- ZrIrZn (Pnma), (210) surface, slab: large: RPBE E_ads(C) from RPBE 2.14 eV, E_ads(O) from RPBE -0.95 eV, difference in energy of adsorption (C minus O) at the GGA-RPBE level 3.09 eV